DFT results

| Compound | Symmetry | Functional | dNN(Ni–In) [angstrom] | dNN(In–Ge) [angstrom] | dNN(Ca–Ni) [angstrom] |
|---|---|---|---|---|---|
| hexagonal Ca3NiIn3Ge2 | P-62m | r2SCAN meta-GGA | 2.79 | 2.85 | 3.03 |